First-principles data

Ti3Si2 in P6_3/mmc, no. 194, species: N2 by r²SCAN => exothermicity of the N2 uptake reaction 6.89 eV per molecule, gravimetric N2 uptake in the first step 2.8 %